## Ba2CaB2S6 (C2/m)
r²SCAN results
nearest neighbours (B–S): 1.81 Å
nearest neighbours (Ca–S): 2.79 Å
nearest neighbours (Ba–S): 3.28 Å

## ytterbium copper arsenide YbCuAs2 (P4/nmm)
r²SCAN results
nearest neighbours (Cu–As): 2.46 Å
nearest neighbours (As–As): 2.76 Å
nearest neighbours (Yb–As): 2.95 Å

## C13H16FN5O2S2 (P-1)
r2SCAN+rVV10 results
nearest neighbours (H–N): 1.01 Å
nearest neighbours (C–H): 1.08 Å
nearest neighbours (N–N): 1.27 Å
nearest neighbours (C–N): 1.32 Å
nearest neighbours (C–F): 1.35 Å
nearest neighbours (C–C): 1.38 Å

## vanadium aluminum boride V2AlB6 (P6/mmm)
r²SCAN results
nearest neighbours (B–B): 1.72 Å
nearest neighbours (Al–B): 2.32 Å
nearest neighbours (V–B): 2.32 Å

## AgInGa6 intermetallic (Pmm2)
r²SCAN results
nearest neighbours (Ga–Ga): 2.69 Å
nearest neighbours (Ag–Ga): 2.76 Å
nearest neighbours (In–Ga): 2.88 Å

## CdCl2-type nickel dioxide
r2SCAN+U+rVV10 results
nearest neighbours (Ni–O): 1.86 Å

## C7H9NO3 (P212121)
r2SCAN+rVV10 results
nearest neighbours (C–H): 1.08 Å
nearest neighbours (C–O): 1.22 Å
nearest neighbours (O–N): 1.23 Å

## scandium titanium nitride ScTi5N6 (C2/m)
r²SCAN results
nearest neighbours (Ti–N): 2.10 Å
nearest neighbours (Sc–N): 2.16 Å

## C30H44P2PtS2 (P-1)
r2SCAN+rVV10 results
nearest neighbours (C–H): 1.08 Å
nearest neighbours (C–C): 1.23 Å
nearest neighbours (C–S): 1.76 Å
nearest neighbours (C–P): 1.82 Å
nearest neighbours (Pt–C): 1.99 Å

## CeGdZn2As2O2 (P4mm)
r²SCAN results
nearest neighbours (Gd–O): 2.29 Å
nearest neighbours (Ce–O): 2.35 Å
nearest neighbours (Zn–As): 2.55 Å

## Ho4NiGa12 intermetallic (Im-3m)
r²SCAN results
nearest neighbours (Ni–Ga): 2.44 Å
nearest neighbours (Ga–Ga): 2.78 Å
nearest neighbours (Ho–Ga): 3.00 Å

## CuZnSnO4 (Imma)
r2SCAN+U results
nearest neighbours (Zn–O): 1.98 Å
nearest neighbours (Cu–O): 2.00 Å
nearest neighbours (Sn–O): 2.06 Å

## lanthanum zirconium nitride La5Zr3N8 (R-3m)
r²SCAN results
nearest neighbours (Zr–N): 2.32 Å
nearest neighbours (La–N): 2.50 Å

## CaLa2SbN (P4/mmm)
r2SCAN+rVV10 results
nearest neighbours (Ca–N): 2.44 Å
nearest neighbours (La–N): 2.52 Å
nearest neighbours (La–Sb): 3.51 Å

## scandium telluride Sc7Te (Cmcm)
r²SCAN results
nearest neighbours (Sc–Te): 2.94 Å
nearest neighbours (Sc–Sc): 3.09 Å

## VW2Ir3 intermetallic (Pmmm)
r²SCAN results
nearest neighbours (Ir–Ir): 2.69 Å
nearest neighbours (V–W): 2.71 Å
nearest neighbours (W–Ir): 2.73 Å

## Zn3Al2 intermetallic (P21/m)
r²SCAN results
nearest neighbours (Zn–Zn): 2.73 Å
nearest neighbours (Zn–Al): 2.74 Å

## TbNiSn intermetallic (Pnma)
r²SCAN results
nearest neighbours (Ni–Sn): 2.59 Å
nearest neighbours (Tb–Ni): 3.00 Å

## Ir4SnBi12 (Im-3)
r2SCAN+rVV10 results
nearest neighbours (Ir–Bi): 2.72 Å
nearest neighbours (Sn–Bi): 3.58 Å

## rubidium platinum iodide Rb2PtI4 (I4/mmm)
r2SCAN+rVV10 results
nearest neighbours (Pt–I): 2.63 Å
nearest neighbours (Rb–I): 3.71 Å

## Ag6TaVSe8 (P-4m2)
r2SCAN+rVV10 results
nearest neighbours (V–Se): 2.39 Å
nearest neighbours (Ta–Se): 2.48 Å
nearest neighbours (Ag–Se): 2.57 Å

## rubidium thallium lead chloride Rb2Tl2PbCl6 (C2/m)
r2SCAN+rVV10 results
nearest neighbours (Pb–Cl): 2.90 Å
nearest neighbours (Tl–Cl): 3.14 Å
nearest neighbours (Rb–Cl): 3.22 Å

## cesium chromium sulfide Cs3CrS3 (Cmce)
r2SCAN+rVV10 results
nearest neighbours (Cr–S): 2.26 Å
nearest neighbours (Cs–S): 3.40 Å

## barium plutonium selenide Ba3PuSe7 (Imm2)
r2SCAN+rVV10 results
nearest neighbours (Se–Se): 2.37 Å
nearest neighbours (Pu–Se): 2.88 Å
nearest neighbours (Ba–Se): 3.25 Å

## C7H12O6 (P21)
r2SCAN+rVV10 results
nearest neighbours (H–O): 0.98 Å
nearest neighbours (C–H): 1.09 Å
nearest neighbours (C–O): 1.22 Å

## NpOCl2 (Immm)
r2SCAN+rVV10 results
nearest neighbours (Np–O): 2.06 Å
nearest neighbours (Np–Cl): 2.74 Å

## Nb2Ni2Zn (P4/mbm)
r²SCAN results
nearest neighbours (Ni–Ni): 2.39 Å
nearest neighbours (Nb–Ni): 2.46 Å
nearest neighbours (Ni–Zn): 2.66 Å

## molybdenum iodide Mo3I8 (P21/c)
r2SCAN+U+rVV10 results
nearest neighbours (Mo–I): 2.77 Å
nearest neighbours (I–I): 2.80 Å

## LiPdPt6 intermetallic (Fm-3m)
r²SCAN results
nearest neighbours (Li–Pt): 2.75 Å
nearest neighbours (Pd–Pt): 2.75 Å
nearest neighbours (Pt–Pt): 2.75 Å

## ScSbO3 (C2/c)
r²SCAN results
nearest neighbours (Sb–O): 2.00 Å
nearest neighbours (Sc–O): 2.07 Å

## C3H14F2N2O13S2U2 (P21)
r2SCAN+rVV10 results
nearest neighbours (U–F): 2.30 Å

## Zn5Ga6 intermetallic (C2/m)
r²SCAN results
nearest neighbours (Zn–Ga): 2.54 Å